DFT-r2SCAN run on CaC2O4 (No. 53) finished: specific heat at constant volume at 298 K = 0.832 J/g·K
r2SCAN+rVV10 run on CoInTiS3 (No. 11) finished: specific heat at constant volume at 298 K = 0.428 J/g·K
r2SCAN+rVV10 run on CdZn2Te3 (No. 9) finished: specific heat at constant volume at 298 K = 0.231 J/g·K
r2SCAN+rVV10 run on BaMg5Sb4 (No. 164) finished: specific heat at constant volume at 298 K = 0.318 J/g·K
DFT-r2SCAN run on Ba2Cu(PO4)2 (C2/m) finished: specific heat at constant volume at 298 K = 0.430 J/g·K
DFT-r2SCAN run on SrBi2O3(TeO3) (R3) finished: specific heat at constant volume at 298 K = 0.291 J/g·K
DFT-r2SCAN run on Ag2GeTeO6 (No. 146) finished: specific heat at constant volume at 298 K = 0.373 J/g·K
r2SCAN+U run on CoPO4 (C2221) finished: specific heat at constant volume at 298 K = 0.640 J/g·K
DFT-r2SCAN run on MgZn7O8 (No. 156) finished: specific heat at constant volume at 298 K = 0.517 J/g·K
r2SCAN+rVV10 run on CsHgAsS3 (No. 14) finished: specific heat at constant volume at 298 K = 0.277 J/g·K
DFT-r2SCAN run on Sc2In4O9 (No. 165) finished: specific heat at constant volume at 298 K = 0.425 J/g·K
r2SCAN+rVV10 run on Cs2CoS2 (Ibam) finished: specific heat at constant volume at 298 K = 0.305 J/g·K
DFT-r2SCAN run on M'-YbTaO4 finished: specific heat at constant volume at 298 K = 0.272 J/g·K
r2SCAN+U run on ZnV3O7 (No. 2) finished: specific heat at constant volume at 298 K = 0.615 J/g·K
r2SCAN+U run on AgCoF5 (C2/c) finished: specific heat at constant volume at 298 K = 0.569 J/g·K
r2SCAN+U run on AgMnPdO4 (Imma) finished: specific heat at constant volume at 298 K = 0.409 J/g·K
r2SCAN+rVV10 run on ReTe2Cl12 (No. 2) finished: specific heat at constant volume at 298 K = 0.402 J/g·K
DFT-r2SCAN run on Cu2Sc2O5 (No. 33) finished: specific heat at constant volume at 298 K = 0.592 J/g·K
DFT-r2SCAN run on Sc2HfS5 (No. 63) finished: specific heat at constant volume at 298 K = 0.420 J/g·K
DFT-r2SCAN run on TlPd3O4 (No. 225) finished: specific heat at constant volume at 298 K = 0.263 J/g·K